According to DFT (r2SCAN), Be2P3O6F7 in R32 has a unit cell volume (hexagonal axes, Z = 3) of 1033 Å³.